First-principles data

CaO2Sr (P4/mmm); DFT (LDA); unit-cell volume: 59.47 Å³; number of formula units Z: 1
Ca3VN3 (Cmcm); DFT-r2SCAN; unit-cell volume: 442.4 Å³; number of formula units Z: 4
CoFeNiPt (Pmmm); DFT-PBEsol; unit-cell volume (4 atoms): 47.63 Å³
GeInLa (P6_3/mmc); DFT-PBE; unit-cell volume (Z = 2): 159.8 Å³
MoNi3Te4 (P-43m); DFT-r2SCAN; unit-cell volume (Z = 1): 189.4 Å³
ErGe3Ir (I4mm); DFT-PBEsol; unit-cell volume (10 atoms): 187.9 Å³; volume per atom: 18.79 Å³
MnPbSnZr6 (P-6); optPBE-vdW; unit-cell volume (Z = 1): 198.0 Å³
Pd7Sc (Fm-3m); DFT-r2SCAN; unit-cell volume (Z = 4): 488.3 Å³
Ca6N2SeSn (P4/mmm); DFT-HSE06; unit-cell volume (10 atoms): 225.4 Å³
HfMo2N3 (Immm); DFT-PBE; unit-cell volume (12 atoms): 130.6 Å³
AsSb2Sn (Pmm2); PET-MAD-S 1.6 (machine-learned potential); unit-cell volume: 111.6 Å³; number of atoms in the cell: 4
AlC2Hf4P (P-6m2); TM; unit-cell volume: 124.7 Å³; number of atoms in the cell: 8; volume per atom: 15.59 Å³
CuO14S2Te2Y2 (P-1); r²SCAN+U; unit-cell volume: 280.6 Å³; number of atoms in the cell: 21
AgCl2K (P-3m1); DFT-r2SCAN; unit-cell volume (4 atoms): 102.2 Å³
Ga5In2P7 (I-4m2); PET-OMAD-S (machine-learned potential); unit-cell volume: 603.3 Å³; number of atoms in the cell: 28
brunogeierite (Fe2GeO4); vdW-DF2; unit-cell volume: 641.8 Å³; number of atoms in the cell: 56